DFT results

* SnNb$_6$Ti$_2$ [C2/m]: DFT (r2SCAN) E$_{hull}$ 82 meV per atom, cohesive energy 5.77 eV atom⁻¹, D(E$_F$) 1.03 per eV per atom, unrenormalized Sommerfeld coefficient γ$_0$ 21.87 mJ/(mol K²), density 7.83 g/cm³, SOC-corrected formation energy -0.077 eV atom⁻¹
* Ni$_3$VSe$_4$ [P$\bar{4}$2m]: PBEsol+DMFT Sommerfeld constant 42.232 mJ/(mol K²)
* Ga$_5$CuNi$_6$ [Cmmm]: DFT (r2SCAN) E$_{hull}$ 26 meV per atom, cohesive energy 4.16 eV atom⁻¹, D(E$_F$) 0.46 per eV per atom, unrenormalized Sommerfeld coefficient γ$_0$ 13.2 mJ/(mol K²), density 9.01 g/cm³
* Na2Ca3Br8 [C2/m]: r2SCAN+rVV10 vibrational entropy at 50 K 108 J/(mol K), vibrational entropy at 100 K 248 J/(mol K), vibrational entropy at 200 K 442 J/(mol K), vibrational entropy at 298 K 564 J/(mol K), vibrational entropy at 600 K 786 J/(mol K), vibrational entropy at 1000 K 952 J/(mol K)
* Mo3VS8 [P-6m2], -1.5% biaxial strain in the (0001) plane: PBEsol+DMFT Sommerfeld constant 11.30 mJ/(mol K²)
* MoV$_5$Si$_2$ [P$\bar{4}$m2]: DFT (r2SCAN) E$_{hull}$ 2 meV per atom, cohesive energy 5.30 eV atom⁻¹, D(E$_F$) 1.11 per eV per atom, unrenormalized Sommerfeld coefficient γ$_0$ 20.96 mJ/(mol K²), density 6.46 g/cm³
* Ag$_4$Mg$_3$Ca$_2$ [Cmce]: DFT (r2SCAN) E$_{hull}$ 38 meV per atom, cohesive energy 2.52 eV atom⁻¹, D(E$_F$) 0.47 per eV per atom, unrenormalized Sommerfeld coefficient γ$_0$ 9.99 mJ/(mol K²), density 4.81 g/cm³
* HfTaFe2 [Fm-3m]: DFT (r2SCAN) E$_{hull}$ 114 meV per atom, cohesive energy 5.99 eV atom⁻¹, D(E$_F$) 0.58 per eV per atom, unrenormalized Sommerfeld coefficient γ$_0$ 5.48 mJ/(mol K²), density 13.15 g/cm³, SOC-corrected formation energy -0.097 eV atom⁻¹
* chalcopyrite AgGaSe2 [I-42d]: DFT (r2SCAN) isochoric heat capacity C$_V$ at T = 50 K 41.2 J/(mol K), isochoric heat capacity C$_V$ at T = 100 K 70.8 J/(mol K), isochoric heat capacity C$_V$ at T = 200 K 90.0 J/(mol K), isochoric heat capacity C$_V$ at T = 298 K 95.2 J/(mol K), isochoric heat capacity C$_V$ at T = 600 K 98.4 J/(mol K), isochoric heat capacity C$_V$ at T = 1000 K 99.2 J/(mol K)
* NiLaN$_3$ [Cmmm]: DFT (r2SCAN) E$_{hull}$ 36 meV per atom, cohesive energy 5.19 eV atom⁻¹, D(E$_F$) 0.12 per eV per atom, unrenormalized Sommerfeld coefficient γ$_0$ 1.40 mJ/(mol K²), density 6.08 g/cm³
* AlRhCe [Pnma]: DFT (r2SCAN) E$_{hull}$ 0.0 meV per atom, cohesive energy 5.22 eV atom⁻¹, D(E$_F$) 1.11 per eV per atom, unrenormalized Sommerfeld coefficient γ$_0$ 7.86 mJ/(mol K²), density 7.56 g/cm³
* Al$_2$Cu$_3$Ba [Cmcm]: DFT (r2SCAN) E$_{hull}$ 4 meV per atom, cohesive energy 3.74 eV atom⁻¹, D(E$_F$) 0.46 per eV per atom, unrenormalized Sommerfeld coefficient γ$_0$ 6.48 mJ/(mol K²), density 5.64 g/cm³
* MnBaP [P4/nmm]: r2SCAN+rVV10 E$_{hull}$ 41 meV per atom, cohesive energy 4.00 eV atom⁻¹, D(E$_F$) 0.32 per eV per atom, unrenormalized Sommerfeld coefficient γ$_0$ 2.28 mJ/(mol K²), density 4.51 g/cm³
* HfRhIn [P-62m]: DFT (r2SCAN) E$_{hull}$ 46 meV per atom, cohesive energy 5.41 eV atom⁻¹, D(E$_F$) 0.46 per eV per atom, unrenormalized Sommerfeld coefficient γ$_0$ 3.24 mJ/(mol K²), density 11.92 g/cm³, SOC-corrected formation energy -0.676 eV atom⁻¹
* Cu10Sn3 with Zn on 6 of 20 Cu sites and In on 2 of 6 Sn sites: DFT (r2SCAN) reaction volume change ΔV/V$_0$ (elements → compound) -7.44 %, heat of formation (ΔH$_{form}$) 0.0011 eV/atom, energy above competing phases 0.0758 eV/atom
* Co$_6$Ge$_2$Si [Amm2]: DFT (r2SCAN) E$_{hull}$ 99 meV per atom, cohesive energy 4.59 eV atom⁻¹, D(E$_F$) 0.44 per eV per atom, unrenormalized Sommerfeld coefficient γ$_0$ 9.36 mJ/(mol K²), density 8.55 g/cm³